Calculated properties

We ran rigid-ion Morse (force field) on Ca<sub>2</sub>ZnO<sub>3</sub> [Pnma, No. 62] and found that its unit-cell volume is 298.9 Å³, its number of formula units Z is 4 and its volume per atom is 12.45 Å³.
When Hf2SeSF4 [P4/mmm] is calculated with PET-MAD-S 1.6 (machine-learned potential), the unit-cell volume is 340.3 Å³ and the number of atoms in the cell is 16.
When Ti6NbMoCo4 [I4/mmm] is calculated with N12, the unit-cell volume (24 atoms) is 331.2 Å³.
We ran PBE on Cs<sub>3</sub>K<sub>2</sub>Cl<sub>5</sub> [P4/mmm, No. 123] and found that its unit-cell volume is 334.8 Å³ and its number of atoms in the cell is 10.